First-principles data

r²SCAN run on CsMn3CoP3 [Pmm2] (remark: the magnetic order is undecided) finished: total magnetic moment per formula unit = 0.00 μB
r²SCAN run on Sc2Ni2Be15 [R-3m] finished: total magnetization = 0.00 μB per formula unit
LDA run on MoFe2B4 [Immm] (remark: other calculations of this phase find no net moment) finished: net moment = 1.25 μB/formula unit
r2SCAN+rVV10 run on RaAg2SiSe4 [I222] finished: total magnetic moment = 0.00 μB/formula unit
r²SCAN run on SrCa2In2N4 [C2/c] finished: net magnetic moment = 0.00 μB/formula unit
r2SCAN+rVV10 run on Li4CdP2 [R-3m] finished: net magnetic moment per f.u. = 0.00 Bohr magnetons
r²SCAN run on Pt2AuIn4 [R-3m] finished: total magnetic moment per formula unit = 0.00 μB
r²SCAN run on Pd6Ga2O9 [P2/m] finished: total magnetic moment = 0.00 μB/formula unit
r²SCAN run on LaTaON2 [Fmmm] finished: total spin moment = 0.00 μB/formula unit
r2SCAN+rVV10 run on CaMg [Pm-3m] finished: magnetic moment = 0.00 μB per formula unit
r2SCAN+rVV10 run on ThMn2 [P6/mmm] finished: total spin moment per formula unit = 7.2 μB
r2SCAN+rVV10 run on PSCl2F [Pnma] finished: net moment per formula unit = 0.00 μB
PBE+rVV10L run on MnTe2 [Fd-3m] finished: total spin moment = 2.98 μB per formula unit
PBE+U run on Li2AgVO4 [Pmn21] finished: total magnetic moment = 0.00 μB/formula unit
r2SCAN+rVV10 run on Nb2SeI6 [Cc] finished: total spin moment per formula unit = 0.00 μB
PBEsol run on Mn6AgZnC2 [P4/mmm] (remark: another spin order may be lower) finished: magnetic moment = 14.67 μB/formula unit
r²SCAN run on HfZrCN [R3m] finished: magnetic moment = 0.00 μB/formula unit
r²SCAN run on Li2CeSbSe4 [I-4m2] finished: total magnetic moment = 0.00 μB per formula unit
r²SCAN run on wurtz-stannite Li2CdSnS4 finished: net moment = 0.00 μB/formula unit
r2SCAN+U run on KCrOCl4 [I4] finished: total magnetization = 1.00 μB per formula unit
HSE06 run on Fe2TeI3 [P3m1] finished: magnetic moment = 0.00 μB per formula unit
r2SCANh run on PrNdW2N6 [Pc] (remark: 4f moments left out) finished: total magnetic moment = 0.00 μB/formula unit
r²SCAN run on CaAlTaO5 [P21/c] finished: net moment = 0.00 μB/formula unit
r²SCAN run on LiMgPtAl [P4/nmm] finished: total magnetic moment per formula unit = 0.00 μB